AM05 predicts that In5AlAs3Sb3 in Amm2, orthorhombic has a density of states within about 0.4 eV of the Fermi level of 0.354 states/eV per atom.
DFT (LDA) gives Pt7Co in I4/mmm, tetragonal (remark: not the ground state) a density of states within about 0.4 eV of the Fermi level of 1.472 states/eV per atom and a largest spin moment on one atom of 1.952 μB.
DFT-PBEsol gives neutral V_Mg (site 2 of 3) in Sr2Mg4Sn3Bi in P-4m2, tetragonal (cell size N_atoms = 30) (remark: doubtful) a density of states within about 0.4 eV of the Fermi level of 0.286 states/eV per atom.
DFT-r2SCAN gives Cu_Ni in Zr3Ni in Cmcm, orthorhombic (1 of 6 replaced) a density of states within about 0.4 eV of the Fermi level of 1.047 states/eV per atom.
MS0 predicts that neutral V_Sc in Sc2AgGa2 in P4/mbm, tetragonal (cell size N_atoms = 30) has a density of states within about 0.4 eV of the Fermi level of 0.627 states/eV per atom.
DFT-r2SCAN gives Zr_Ti (next to 3 Al, 12 Mn and 1 Ti) in Ti3Mn8Al in P3m1, trigonal (1 of 9 replaced) a density of states within about 0.4 eV of the Fermi level of 1.055 states/eV per atom.
HSE12s gives inverse perovskite Sc3InN a density of states within about 0.4 eV of the Fermi level of 0.408 states/eV per atom.
DFT-r2SCAN gives Hf3TiPd12 in P-3m1, trigonal a density of states within about 0.4 eV of the Fermi level of 0.224 states/eV per atom.